compound & symmetry & observed & theory & result \\
\hline
spinel Y₂MgS₄ & - & Y2MgS4 (phase not stated): band gap = 2.38 eV (monoclinic) & GW (G0W0@r²SCAN) & computed E_g (direct) 3.62 eV; spectral weight of the quasiparticle peak at the VBM 0.77; quasiparticle weight at the conduction band minimum 0.81; computed E_g (with SOC) 3.59 eV; computed SOC-corrected minimum direct gap 3.59 eV \\
ScInTe3 & C2/m & - & r²SCANh & computed E_g (direct) 0.95 eV; computed E_g (with SOC) 0.79 eV; density ρ 5.369 g/cm³; energy relative to competing phases 61 meV atom⁻¹ \\
BeCr₂S₄ & Fd3̄m & - & HSE06 & computed E_g (direct) 2.30 eV \\
NiRuSbO₆ & P3̄1c & - & r²SCAN+U & computed E_g (direct) 1.00 eV; computed E_g (with SOC) 0.96 eV \\